Computed values

Ir3RuCsAs4 (Pma2)
functional: DFT-r2SCAN
M_tot: 0.00 μB per formula unit

Cu2Nd14P6S7 (Pmmm)
functional: DFT-r2SCAN
remark: 4f moments left out
total magnetic moment per formula unit: 0.00 μB